DFT results

Within PBEsol, the (11-20) surface of Ti4Co3Pd (space group R-3m) (8.5 Å film) (remark: doubtful) is found to have a highest spin moment of any atom of 0.111 μB. BaSrCuO3 (space group Pmmm) (1 + 1 superlattice) was studied in HSE06 (remark: doubtful), where its highest spin moment of any atom equals 0.192 μB. cubic perovskite TlNiF₃ was studied in PBEsol, where its highest spin moment of any atom equals 1.554 μB. Within PBEsol, tetragonal Pr₂Zr₂O₅S₂ (space group I4/mmm, #139) is found to have a highest spin moment of any atom of 1.901 μB. tetragonal K₂CrH₅ (space group P4/mmm, #123) was studied in r2SCAN, where its highest spin moment of any atom equals 3.081 μB. rhombohedral CsOsBr₆ (space group R3̄m, #166) was studied in PBEsol, where its highest spin moment of any atom equals 1.741 μB. Within r2SCAN, triclinic Mg₂MnTeO₆ (space group P1, #1) (parallel magnetic moments) is found to have a highest spin moment of any atom of 4.483 μB. Within HSE06, trigonal MgMnTeO₆ (space group P312, #149) (remark: not the ground state) is found to have a highest spin moment of any atom of 2.727 μB.